First-principles data

We ran DFT-r2SCAN on EuSbF8 (space group P21/m) and found that its energy above hull is 0.0 meV/atom, its cohesive energy is 4.23 eV/atom, its density is 5.00 g/cm³ and its formation energy with spin-orbit coupling is -3.055 eV/atom. We ran DFT-r2SCAN on MnNiCuAl (space group F-43m, #216) and found that its mean Bader basin volume (Mn) is 11.2 Å³, its mean Bader basin volume (Ni) is 16.1 Å³, its mean Bader basin volume (Cu) is 15.0 Å³ and its mean Bader basin volume (Al) is 7.2 Å³. When rock salt GaTe (space group Fm-3m, #225) is calculated with DFT-r2SCAN, the rms displacement along one axis at 298 K (Ga) is 0.130 Å and the rms displacement along one axis at 298 K (Te) is 0.108 Å. We ran DFT-r2SCAN on MnCo2 (space group Cmcm, #63) (remark: metallic, and in good metals electrons carry most of the heat) and found that its bulk over shear modulus is 1.59, its longitudinal sound speed is 6.28 km/s, its transverse sound speed is 3.68 km/s, its mean sound speed is 4.08 km/s, its Debye temperature is 534 K and its minimum lattice thermal conductivity is 1.5 W/(m K). When TbCd3 (space group P63/mmc, #194) is calculated with DFT-r2SCAN, the absorption of a small sphere in water (400 to 700 nm) is 22 μm²/μm³ and the absorption of a small sphere in water (700 to 1350 nm) is 4.6 μm²/μm³. Experimentally, unstrained CdSnP2 (chalcopyrite, I-42d) has a band gap of 1.17 eV (direct, lowest interband transition A). When chalcopyrite CdSnP2 (space group I-42d) (+2% biaxial strain in the (100) plane) is calculated with vdW-DF2, the calculated smallest direct gap is 0.305 eV. We ran r2SCAN with HSE06 band edges on substitutional lithium on the zinc site in CaZn3O4 (space group Cm, #8) (2a position (0.24, 0, 0.89), optimal growth conditions for forming this defect) and found that its formation energy with Fermi level in mid gap is 0.86 eV. We ran PBEsol+SOC on BaCaFe (space group P21/m, #11) and found that its density of states within about 0.2 eV of the Fermi level is 1.213 states/eV per atom, its largest spin moment on one atom is 2.425 μB and its largest orbital moment on one atom, in size is 0.096 μB. When Ba3Mg7Zn2 (space group R-3m) is calculated with DFT-r2SCAN, the elastic constant (C11) is 41.5 GPa, the elastic constant (C12) is 12.1 GPa, the elastic constant (C13) is 26.5 GPa, the elastic constant (C33) is 30.4 GPa, the elastic constant (C44) is 16.6 GPa and the elastic constant (C14) is 1.0 GPa. We ran r2SCAN+rVV10 on SrP (space group P-62m) and found that its nearest neighbours (P–P) is 2.25 Å and its nearest neighbours (Sr–P) is 3.03 Å. When LuZnPO (space group R-3m) is calculated with DFT-r2SCAN, the lowest optical phonon at the zone centre (negative if imaginary) is 80.95 cm⁻¹, the mean lattice thermal conductivity at 300 K is 6.313 W/(m K), the lattice thermal conductivity across the c axis at 300 K is 7.412 W/(m K), the lattice thermal conductivity along the c axis at 300 K is 4.116 W/(m K) and the mean lattice thermal conductivity at 300 K with a single isotope of each element is 6.415 W/(m K). When LaMnInTe3 (space group Cmcm, #63) is calculated with r2SCAN+rVV10, the energy above hull is 105 meV/atom, the cohesive energy is 3.94 eV/atom, the density is 5.63 g/cm³ and the formation energy with spin-orbit coupling is -0.962 eV/atom. When a neutral Mo-on-Te antisite in Mo2S3Te (space group Pmc21) (24-atom cell) is calculated with DFT-r2SCAN, the net spin moment of the cell is 2 μB and the largest spin moment on one atom is 1.996 μB. We ran r2SCAN+rVV10 on Rb2NbSe3 (space group P-1) and found that its energy above hull is 29 meV/atom, its cohesive energy is 4.03 eV/atom and its density is 3.98 g/cm³. We ran Boltzmann equation in r2SCAN+U on MnAl2O4 spinel and found that its share of the lattice thermal conductivity that is tunnelling between modes at 300 K by the Boltzmann equation in r2SCAN+U is 4.00 % and its mean width of the phonons, as a share of their frequency, at 300 K by the Boltzmann equation in r2SCAN+U is 1.10 %. We ran r2SCAN+rVV10 on cubic LuPd(110) on hexagonal Ru(10-11), coincidence cell 2 and found that its work of separation is 4.09 J/m², its shortest distance across is 2.61 Å and its contact potential is -1.52 eV. We ran r2SCAN+U on Cs3TlCo2F8 (space group P-3m1) and found that its energy above hull is 86 meV/atom, its density is 4.73 g/cm³ and its formation energy with spin-orbit coupling is -2.490 eV/atom. When MnGaAlSe4 (space group I-4, #82) (calculated at 600 K) is calculated with r2SCAN+rVV10, the lattice thermal conductivity within one 100 nm grain (a) is 1.9 W/(m K), the lattice thermal conductivity within one 100 nm grain (b) is 1.9 W/(m K) and the lattice thermal conductivity within one 100 nm grain (c) is 2.5 W/(m K). When TaV4Mn (space group F-43m, #216) is calculated with DFT-r2SCAN, the largest atomic moment is 3.41 μB, the magnetisation is 0.10 T, the size of the spin polarisation at Fermi level is 70 % and the lead of parallel spins over the best other order is 15 meV per magnetic atom. When Sc9MgHf2 (space group P4/mmm) is calculated with DFT-r2SCAN, the states at Fermi level with spin-orbit coupling is 1.11 per eV per atom and the cohesive energy with spin-orbit coupling is 4.07 eV/atom. When a hydrogen–hafnium defect pair (H_i–Hf_Al) in wurtzite AlN is calculated with PBE0, the transition level above valence band (+2/0) is 2.76 eV and the transition level above valence band (0/-1) is 5.83 eV. We ran r2SCAN+rVV10 on non-crystalline (Al0.52Y0.48)2O3 (remark: a learned potential made the glass) and found that its density is 4.214 g/cm³, its Young's modulus is 125.922 GPa, its mean coordination of the cations is 5.342, its mean bond length is 2.090 Å and its formation energy is -3.540 eV/atom. We ran DFT-r2SCAN on Na2AuAs (space group Cmcm, #63) and found that its lowest optical phonon at the zone centre (negative if imaginary) is 45.65 cm⁻¹, its mean lattice thermal conductivity at 300 K is 1.310 W/(m K) and its mean lattice thermal conductivity at 300 K with a single isotope of each element is 1.310 W/(m K). We ran r2SCAN+rVV10 on Cs2Hg2SnBr4 (space group I4/mmm, #139) and found that its field gradient Vzz (Cs) is 2.99 ×10²¹ V/m², its field gradient's asymmetry (Cs) is 0.00, its quadrupole coupling size (Cs) is 0.248 MHz, its highest NQR line (Cs) is 0.053 MHz, its field gradient Vzz (Sn) is -21.5 ×10²¹ V/m² and its field gradient's asymmetry (Sn) is 0.00.